Calculated properties

SnSe2 [I-42d, No. 122] was studied in GAM, where its unit cell volume equals 428.7 Å³ and its number of formula units Z equals 4.
Cr3WTi2C6 [C2/m, No. 12] was studied in SevenNet-0 (machine-learned potential), where its unit cell volume equals 225.3 Å³ and its number of atoms in the cell equals 24.
Within r²SCAN, Y2Pt5Ga4 [P-3m1, No. 164] is found to have a unit cell volume (Z = 1) of 203.3 Å³ and a volume per atom of 18.48 Å³.
Within GGA-PBEsol, Mg2CdZn2Te5 [R3m, No. 160] is found to have a unit cell volume (hexagonal axes) of 938.3 Å³ and a number of atoms in the cell of 30.
Within PET-OMat-S (machine-learned potential), CsAuSe2S [C2/c, No. 15] is found to have a unit cell volume (20 atoms) of 689.2 Å³.
Within r2SCAN+rVV10, Na3CuSb3 [C2/m] is found to have a unit cell volume (28 atoms) of 714.0 Å³.
Within GGA-PBEsol, YRhAgZn [F-43m, No. 216] is found to have a unit cell volume of 280.2 Å³ and a number of atoms in the cell of 16.
RbAsF6 [R-3, No. 148] was studied in GGA-PBE, where its unit cell volume (hexagonal axes, 24 atoms) equals 402.0 Å³ and its volume per atom equals 16.75 Å³.
Within HSE, HfVO4 [C2/m, No. 12] is found to have a unit cell volume of 310.6 Å³ and a number of formula units Z of 4.
Tl7InS4 [P3m1, No. 156] was studied in PET-MAD-S 1.6 (machine-learned potential), where its unit cell volume equals 364.0 Å³ and its number of formula units Z equals 1.
Within SCAN+rVV10, RbLiTiF6 [P312] is found to have a unit cell volume (Z = 1) of 138.2 Å³ and a volume per atom of 15.35 Å³.
Ag2FeSnS4 [Fmm2] was studied in MACE-MPA-0 (machine-learned potential), where its unit cell volume (32 atoms) equals 740.7 Å³.
Within GGA-PBEsol, matlockite-type PbFBr is found to have a unit cell volume of 129.6 Å³, a number of atoms in the cell of 6 and a volume per atom of 21.59 Å³.
Within r2SCAN+rVV10, NaSrSbSe3 [P1, No. 1] is found to have a unit cell volume (Z = 1) of 170.3 Å³.
Within r2SCAN+D4, Pr3Ga3Ge2O10S3 [P-62c, No. 190] is found to have a unit cell volume of 648.9 Å³ and a number of formula units Z of 2.
Within EAM (force field), AgCuAl3 [P3m1, No. 156] is found to have a unit cell volume of 85.82 Å³ and a number of formula units Z of 1.
Within PET-OMat-S (machine-learned potential), MgZnC [P4222, No. 93] is found to have a unit cell volume (12 atoms) of 150.8 Å³.
Cu2GeTe3 [Imm2, No. 44] was studied in r2SCAN+rVV10, where its unit cell volume (12 atoms) equals 316.6 Å³.
Within GGA-PBE, ThOs [Cmcm, No. 63] is found to have a unit cell volume of 185.6 Å³ and a number of atoms in the cell of 8.
LuNbO4 [Cmc21, No. 36] was studied in rMS-RPBEl, where its unit cell volume equals 324.6 Å³, its number of formula units Z equals 4 and its volume per atom equals 13.52 Å³.
IrCuAl2 [Fm-3m] was studied in r²SCAN, where its unit cell volume equals 213.0 Å³ and its number of atoms in the cell equals 16.
Within GGA-PBE, AlInGa6Sb8 [F-43m, No. 216] is found to have a unit cell volume of 1974 Å³, a number of formula units Z of 4 and a volume per atom of 30.84 Å³.
Within r²SCAN, BaSi2P2ON6 [Pmn21, No. 31] is found to have a unit cell volume (Z = 2) of 292.1 Å³.
ZrTiN2 [P-6m2] was studied in MACE-MPA-0 (machine-learned potential), where its unit cell volume (4 atoms) equals 43.34 Å³.
SiBr4 [I-42m, No. 121] was studied in rVV10, where its unit cell volume equals 326.3 Å³, its number of formula units Z equals 2 and its volume per atom equals 32.63 Å³.
Within MACE-MPA-0 (machine-learned potential), Ag3OI [Pm-3m, No. 221] is found to have a unit cell volume (Z = 1) of 99.13 Å³.
Within GGA-PBE, half-Heusler HfNiSn [F-43m] is found to have a unit cell volume (Z = 4) of 228.8 Å³ and a volume per atom of 19.07 Å³.
SnGe3STe3 [Pm, No. 6] was studied in GGA-PBEsol, where its unit cell volume equals 209.7 Å³ and its number of formula units Z equals 1.
Within HSEsol, Nb5Pt2 [I4/mmm, No. 139] is found to have a unit cell volume (Z = 2) of 235.3 Å³.
Within GGA-PBEsol, Ti3V2N5 [Immm, No. 71] is found to have a unit cell volume (20 atoms) of 179.3 Å³.
Within r2SCAN+rVV10, SiSb4S7 [P-3m1, No. 164] is found to have a unit cell volume of 277.6 Å³, a number of atoms in the cell of 12 and a volume per atom of 23.14 Å³.
Na3GaTe4 [I-42m, No. 121] was studied in HSE, where its unit cell volume (16 atoms) equals 598.7 Å³ and its volume per atom equals 37.42 Å³.